compound & symmetry & theory & elastic constant (C11) [GPa] & elastic constant (C12) [GPa] & elastic constant (C13) [GPa] & elastic constant (C22) [GPa] & elastic constant (C23) [GPa] & elastic constant (C33) [GPa] \\
\hline
CuS2 & #58 & DFT-r2SCAN & 159 & 78.2 & 54.0 & 116 & 65.0 & 119 \\